Compound  Symmetry  System  Functional  Result
As$_3$In$_5$NSb  Cm  -  hybrid DFT (HSE06)  computed energy band gap 0.0 eV
O$_6$RuSr$_3$  R$\bar{3}$  neutral V$_{\mathrm{O}}$ center (site 2 of 2), calculated in a cell of 40 atoms  DFT (PBEsol)  electronic DOS in a window of about ±0.4 eV centered on the Fermi energy 0.349 states/eV per atom; spin polarization P close to the Fermi level 91.15 %; net spin magnetization integrated over the cell 10 μB; highest spin moment of any atom 1.388 μB